DFT results

Mn1 Sb2 Sc6 in P-62m, hexagonal
functional: the RPA on a reaction (on r2SCAN's orbitals)
RPA energy released on H$_{2}$ uptake: 2.21 eV per molecule